Rh3Cu2Sb (P-3m1) by r²SCAN => modulus of rigidity 61 GPa, tensile modulus 165 GPa
rhombohedral Sr<sub>6</sub>CaHf(BO<sub>3</sub>)<sub>6</sub> (R-3, rhombohedral) by r²SCAN => modulus of rigidity 42.9 GPa, tensile modulus 107 GPa, Poisson's ratio 0.24, crystal density 4.48 g/cm³, bulk modulus 68.3 GPa, Ranganathan–Ostoja-Starzewski anisotropy index 0.30
Sr2InOsO6 (P21/c) by r²SCAN => modulus of rigidity 70.2 GPa, tensile modulus 184 GPa, Poisson's ratio 0.31, crystal density 7.29 g/cm³, bulk modulus 163 GPa, Ranganathan–Ostoja-Starzewski anisotropy index 0.08
orthorhombic AlBO<sub>3</sub> (Cmcm, orthorhombic) by r²SCAN => modulus of rigidity 108 GPa, tensile modulus 274 GPa
Cd2ZnTe2Se (Cmc21) by r2SCAN+rVV10 => modulus of rigidity 17 GPa, tensile modulus 45 GPa
hexagonal TiRuGe (P-62m, hexagonal) by r²SCAN => modulus of rigidity 83.0 GPa, tensile modulus 219 GPa, Poisson's ratio 0.32, crystal density 8.22 g/cm³, bulk modulus 199 GPa, Ranganathan–Ostoja-Starzewski anisotropy index 0.10
orthorhombic MgP<sub>2</sub> (Pna2<sub>1</sub>, orthorhombic) by r2SCAN+rVV10 => modulus of rigidity 24 GPa, tensile modulus 63 GPa
HgCdSeS (R3m) by r2SCAN+rVV10 => modulus of rigidity 14 GPa, tensile modulus 39 GPa